SrMg$_{4}$Sn$_{2}$ [#136]; r²SCAN; shortest Mg–Sn bond length 2.94 Å; shortest Sr–Sn bond length 3.55 Å
Sr2CaBN3 [P4/mmm]; r²SCAN; bulk-to-shear modulus ratio 2.78; P-wave velocity V$_{P}$ 5.40 km s⁻¹; transverse speed of sound 2.66 km s⁻¹; average speed of sound 2.99 km s⁻¹; Debye temp. 349 K; minimum lattice thermal conductivity 0.92 W/m·K
rhombohedral Ba$_{3}$As$_{2}$O$_{8}$(0001)/cubic AlAs(110) junction; r2SCAN+rVV10; work of separation per unit area 0.212 J m-2; shortest interatomic distance across the interface 3.49 Å; interfacial dipole -0.245 eV
GeSi$_{4}$C$_{4}$Sn [#156]; HSE06; lowest zone-center optical phonon frequency (negative if imaginary) 61.24 cm-1
TiSTe [#164], -3% isotropic strain within the (0001) plane; HSEsol; density of states within about 0.2 eV of the Fermi energy 0.329 states/eV per atom
Rh$_{2}$Pt$_{9}$Ag [#123]; r²SCAN; average Bader volume of Rh 13.4 Å3; average Bader volume of Pt 15.8 Å3; average Bader volume of Ag 13.3 Å3
Ca$_{3}$LaTi$_{4}$O$_{12}$ [#6]; HSE06; calculated E$_{g}$ (one spin channel) 4.43 eV
CuNi3S4 [P-43m]; PBEsol; formation energy -0.28 eV/atom